With r2SCAN+rVV10, we obtain for bismuth arsenide (BiAs) in R3m, #160 a Pugh ratio (K/G) of 1.75, a longitudinal sound velocity of 3.08 km s⁻¹, a transverse elastic wave velocity vt of 1.76 km s⁻¹, a mean sound velocity vm of 1.95 km s⁻¹, a Debye characteristic temperature of 192 K and a theoretical minimum κL of 0.40 W/(m K).

With r2SCAN + spin-orbit coupling, we obtain for MnRuSn4 in I4/mcm a magnetic anisotropy energy density of -1.27 MJ/m³ and a magnetocrystalline anisotropy energy of -0.99 meV per magnetic atom.

Calculations on Tl3AsSe3 in R3m with BEEF-vdW yield a formation energy of -0.35 eV per atom.

Calculations on a Ga4V2Zr(100) slab in I4/mmm, #139 (terminated by 2 Ga, with ZrV2 beneath) with r²SCAN yield an electron work function of 4.52 eV.

With r²SCAN, we obtain for InGa5B2Sb8 in R3m a wavenumber of the lowest-lying optical phonon at the Brillouin zone centre (negative if imaginary) of 25.09 1/cm.

With r2SCAN+DMFT at 600 K with a fixed double counting, we obtain for VHf3Mg4N8 in R-3m, #166 (double counting: fixed, bands: r2scan, kelvin: 600) a DMFT magnetic-ion character of the band-edge states (lesser of the two edge values, 0 if there is no gap or a broad band defines it) of 0.00 %.

Calculations on BaSrGa2Ge2 in P63/mmc with r²SCAN yield a real part of the dielectric function at 633 nm of 10 and an imaginary part of the dielectric function at 633 nm of 13.

Calculations on LiN2H6Cl in C2/c, #15 with HSE06 yield a calculated smallest valence-to-conduction band separation at the same k-point of 5.46 eV and a calculated Eg (with SOC) of 5.33 eV.

With HSE06, we obtain for SnPb4Se3Te2 in I4mm, #107 (-2% equibiaxial strain in (001)) a perpendicular strain ε⊥ along the (001) normal of 1.295 %.

Calculations on SnInTi4C2 in P-6m2, #187 (at the lattice parameters of Ti4InAlC2) with PBEsol yield a phonon-limited basal-plane resistivity at room temperature of 12.94 μΩ-cm, a ρph(300 K) along c of 36.16 μΩ-cm, a dimensionless electron–phonon coupling λel-ph of 0.188 and an electronic mean free path at room temperature of 11.56 nm.

Calculations on ReAg3Cl8 in C222, #21 with r2SCAN+rVV10 yield a PDOS(EF) of silver 4d orbitals per eV per atom of Ag of 0.50, a PDOS(EF) of rhenium 5d orbitals per eV per atom of Re of 0.56 and a PDOS(EF) of chlorine 3p orbitals per eV per atom of Cl of 0.28.

With HSE06, we obtain for Pt2Nb3Ta3 in R32, #155 (remark: doubtful: the average over energy may be far from the value at the Fermi level itself, and can even change the other way) a near-Fermi-level density of states (DOS, window half-width ≈ 0.2 eV) of 0.777 states/eV per atom.